[r²SCAN] Y₄HfSi₃O₁₄ (R-3m, no. 166): cell volume V (hexagonal axes, Z = 3) = 712.7 Å³, volume per atom = 10.80 Å³
[GGA-PBEsol] Nb₄CP₃ (Pmmm, no. 47): unit cell volume = 118.0 Å³, number of atoms in the cell = 8
[PET-MAD-S 1.6 (machine-learned potential)] Ti₃AlN₄ (P-43m, no. 215): unit cell volume = 93.22 Å³, number of formula units Z = 1
[HSE] HfCoNiSi₃ (R3m, no. 160): volume of the conventional unit cell (hexagonal axes, 18 atoms) = 258.5 Å³
[GGA-PBEsol] Hf3Cu (P4/mmm): volume of the conventional unit cell (Z = 1) = 75.44 Å³
[r2SCAN+rVV10] TlPO4 (Cmcm): unit-cell volume (Z = 4) = 308.6 Å³, volume per atom = 12.86 Å³
[GGA-PBE] PbAl₂O₄ (P1, no. 1): volume of the unit cell (Z = 1) = 109.8 Å³, volume per atom = 15.69 Å³
[HSE] Lu₂ZnZrO₆ (R3, no. 146): cell volume V (hexagonal axes) = 381.9 Å³, number of atoms in the cell = 30
[r²SCAN] LiAl₃O₄(OH)₂ (R3m, no. 160): unit cell volume (hexagonal axes) = 279.0 Å³, number of atoms in the cell = 36
[HSE] Hf₅Al₄ (P6₃/mcm, no. 193): unit-cell volume = 346.6 Å³, number of formula units Z = 2
[r²SCAN] VMoN₂ (P-3m1, no. 164): cell volume = 37.26 Å³, number of formula units Z = 1
[r2SCAN+rVV10] KFe₃CuAs₄ (P2, no. 3): unit cell volume = 205.4 Å³, number of atoms in the cell = 9, volume per atom = 22.82 Å³